PET-MAD-S 1.6+D3(BJ) (machine-learned potential) run on Sc3InAlN5 (space group I4mm) finished: volume of the unit cell = 218.9 Å³, number of atoms in the cell = 20
PBEsol run on scheelite-type barium tungstate (space group I4₁/a, tetragonal) finished: volume of the unit cell = 394.6 Å³, number of formula units Z = 4
r2SCAN+D3(BJ) run on monoclinic PdTeI₂ (space group P2₁/m, monoclinic) finished: volume of the unit cell (Z = 2) = 246.4 Å³
PBEsol+D3(BJ) run on orthorhombic Ba₂CaO₃ (space group Immm, orthorhombic) finished: volume of the unit cell = 214.7 Å³, number of atoms in the cell = 12
PET-MAD-S 1.6 (machine-learned potential) run on triclinic RbGaF₃ (space group P1̄, triclinic) finished: volume of the unit cell = 189.6 Å³, number of atoms in the cell = 10
PET-OMAD-S (machine-learned potential) run on cubic Al₄PN₃ (space group P4̄3m, cubic) finished: volume of the unit cell = 101.2 Å³, number of formula units Z = 1
vdW-DF-cx run on cubic V₆PtNi (space group Pm3̄, cubic) finished: volume of the unit cell = 104.2 Å³, number of formula units Z = 1, volume per atom = 13.03 Å³
SevenNet-0 (machine-learned potential) run on cubic lanthanum titanium trioxide (space group Pm3̄m, cubic) finished: volume of the unit cell (Z = 1) = 62.01 Å³
r2SCAN run on orthorhombic Ba₃HfZrO₇ (space group Cmcm, orthorhombic) finished: volume of the unit cell = 763.3 Å³, number of atoms in the cell = 48
PET-MAD-S 1.6 (machine-learned potential) run on cubic Mo (molybdenum) (space group Pm3̄n, cubic) finished: volume of the unit cell = 126.7 Å³, number of atoms in the cell = 8, volume per atom = 15.83 Å³
PBEsol run on fcc silver finished: volume of the unit cell = 66.66 Å³, number of atoms in the cell = 4
r2SCAN run on monoclinic HfNbO₄ (space group Pc, monoclinic) (remark: doubtful: differences from other cells or methods may come from unequal k-meshes, smearings or other settings) finished: volume of the unit cell (12 atoms) = 130.7 Å³, volume per atom = 10.89 Å³
SevenNet-l3i5 (machine-learned potential) run on tetragonal Ti₃SiCN₃ (space group P4mm, tetragonal) finished: volume of the unit cell = 74.85 Å³, number of atoms in the cell = 8, volume per atom = 9.357 Å³
r2SCAN run on monoclinic CeThN₃ (space group C2/m, monoclinic) finished: volume of the unit cell = 310.6 Å³, number of atoms in the cell = 20
r2SCAN+rVV10 run on orthorhombic Ag₂InSe₃ (space group Fdd2, orthorhombic) finished: volume of the unit cell (96 atoms) = 2572 Å³, volume per atom = 26.79 Å³
PET-OMAD-S (machine-learned potential) run on PbTi2SiO8 (space group P3m1) finished: volume of the unit cell = 291.4 Å³, number of atoms in the cell = 12
r2SCAN run on Sc4GeTe3 (space group P63/mmc) finished: volume of the unit cell (Z = 2) = 392.8 Å³
r2SCAN run on In5Bi (space group R32) finished: volume of the unit cell (hexagonal axes, 18 atoms) = 499.4 Å³
PET-OMAD-S (machine-learned potential) run on In3PSb2 (space group P3m1) finished: volume of the unit cell = 188.2 Å³, number of formula units Z = 1
r2SCAN+rVV10 run on CsOH·3H2O (space group P21/c) finished: volume of the unit cell (48 atoms) = 488.2 Å³
MACE-MPA-0 (machine-learned potential) run on hexagonal HfPdIn (space group P6₃/mmc, hexagonal) finished: volume of the unit cell (Z = 2) = 114.3 Å³
HISS run on monoclinic LaHgHfAs₃ (space group P2₁/m, monoclinic) finished: volume of the unit cell (12 atoms) = 281.0 Å³
PET-MAD-S 1.6 (machine-learned potential) run on hexagonal Ba₅As₃ (space group P6₃/mcm, hexagonal) finished: volume of the unit cell (16 atoms) = 607.9 Å³
r2SCAN run on MnCN2 (space group P-6m2) finished: volume of the unit cell (Z = 2) = 91.55 Å³, volume per atom = 11.44 Å³
r2SCAN run on Ca3LaRh8 (space group R3m) finished: volume of the unit cell (hexagonal axes, 36 atoms) = 645.5 Å³
r2SCAN+rVV10 run on Sn2Te2Se (space group R-3m) finished: volume of the unit cell (hexagonal axes) = 447.1 Å³, number of formula units Z = 3
r2SCAN run on orthorhombic TaNbCu₂Al₂ (space group Amm2, orthorhombic) finished: volume of the unit cell (24 atoms) = 346.6 Å³
MACE-MPA-0 (machine-learned potential) run on tetragonal K₂HgSnCl₆ (space group P4/mmm, tetragonal) finished: volume of the unit cell = 322.4 Å³, number of formula units Z = 1
PBEsol run on KLaTiO4 (space group P4/nmm) finished: volume of the unit cell (Z = 2) = 195.6 Å³, volume per atom = 13.97 Å³
PBEsol run on hexagonal ZnS (zinc sulfide) (space group P6₃/mmc, hexagonal) finished: volume of the unit cell = 64.12 Å³, number of formula units Z = 2
HSE06+D3(BJ) run on monoclinic ScAsS₃ (space group P2₁/m, monoclinic) finished: volume of the unit cell = 203.4 Å³, number of atoms in the cell = 10
vdW-DF-cx run on trigonal NbW₃Se₇Te (space group P3m1, trigonal) finished: volume of the unit cell = 251.5 Å³, number of formula units Z = 1